Within r²SCAN, HfB2O5 in P21/c (at 600 K) is found to have a third- to second-order force ratio F3/F2 in percent at classical thermal displacements of 14, a four-phonon scattering as a percentage of all scattering of heat-carrying phonons of 5 and a Wigner coherence term as a percentage of total κL of 14.
Within r2SCAN+U, Sr4FeRuO8 in Cmmm (at 600 K) is found to have a third- to second-order force ratio F3/F2 in percent at classical thermal displacements of 21, a four-phonon scattering as a percentage of all scattering of heat-carrying phonons of 22 and a Wigner coherence term as a percentage of total κL of 27.
MgVSi2O6 in C2/c, no. 15 (at a temperature of 300 K) was studied in r2SCAN+U, where its third- to second-order force ratio F3/F2 in percent at classical thermal displacements equals 13, its four-phonon scattering as a percentage of all scattering of heat-carrying phonons equals 9 and its Wigner coherence term as a percentage of total κL equals 7.
Ba2MnHfSe5 in Cmc21, no. 36 (at a temperature of 600 K) was studied in r2SCAN+rVV10, where its third- to second-order force ratio F3/F2 in percent at classical thermal displacements equals 28, its four-phonon scattering as a percentage of all scattering of heat-carrying phonons equals 15 and its Wigner coherence term as a percentage of total κL equals 28.
Within r²SCAN, YAlCO in P63mc (at 300 K) is found to have a third- to second-order force ratio F3/F2 in percent at classical thermal displacements of 14, a four-phonon scattering as a percentage of all scattering of heat-carrying phonons of 3 and a Wigner coherence term as a percentage of total κL of 1.
Zn2Fe3RhO8 in R-3m, no. 166 (at a temperature of 600 K) was studied in r2SCAN+U, where its third- to second-order force ratio F3/F2 in percent at classical thermal displacements equals 23, its four-phonon scattering as a percentage of all scattering of heat-carrying phonons equals 10 and its Wigner coherence term as a percentage of total κL equals 6.
Within r²SCAN, GdS2 (gadolinium disulfide) in P21/c, no. 14 (at a temperature of 300 K) is found to have a third- to second-order force ratio F3/F2 in percent at classical thermal displacements of 16, a four-phonon scattering as a percentage of all scattering of heat-carrying phonons of 5 and a Wigner coherence term as a percentage of total κL of 6.
Ba4P2S in Fd-3m, no. 227 (at a temperature of 300 K) was studied in r2SCAN+rVV10, where its third- to second-order force ratio F3/F2 in percent at classical thermal displacements equals 22, its four-phonon scattering as a percentage of all scattering of heat-carrying phonons equals 6 and its Wigner coherence term as a percentage of total κL equals 8.